Computed values

According to r²SCAN+rVV10, Ge2KSe4 (Cm) has a closest Ge–Se contact distance of 2.29 angstrom and a closest K–Se contact distance of 3.21 angstrom.
According to r2SCAN, MgNiAl4 (Pmma) has a CIELAB lightness L* of 86, a CIELAB a* of 0.00, a CIE 1976 b* coordinate of -2 and a chroma C* of 2.